Calculated properties

[HSE06+D3(BJ)] SnTe2 (tin ditelluride) in R-3m, #166, constrained to the ZrTe2 lattice: theoretical band-gap energy = 0.00 eV
[r2SCAN] BiScO4 in P2/c, #13: splitting of the top two valence bands = 0.00 eV
[PBEsol] Ni2Zn in Immm, #71: average DOS within approximately ±0.2 eV of the Fermi level = 1.225 states/eV per atom, mean Fermi velocity ⟨v_F⟩ = 2.412 10⁵ m/s
[r2SCAN] Y3C4 in P4/mnc: volume = 15.1 Å³ per atom